BeP in C2/m / r2SCAN with spin–orbit coupling / valence spin splitting 0.00 meV / valence spin splitting coefficient α 0.00 eV Å / conduction spin splitting 0.00 meV / conduction spin splitting coefficient α 0.00 eV Å
HfPtSr₂O₆ in Fm-3m / r2SCAN with spin–orbit coupling / valence spin splitting 0.00 meV / valence spin splitting coefficient α 0.00 eV Å / conduction spin splitting 0.00 meV / conduction spin splitting coefficient α 0.00 eV Å